DFT results

We ran PBE on TiBiFe2O6 (R3, No. 146) and found that its volume of the conventional unit cell (hexagonal axes, Z = 3) is 354.0 Å³ and its volume per atom is 11.80 Å³.
When Pb2SeTe (Pmc21, No. 26) is calculated with MACE-MPA-0 (machine-learned potential), the volume of the conventional unit cell (8 atoms) is 269.5 Å³ and the volume per atom is 33.69 Å³.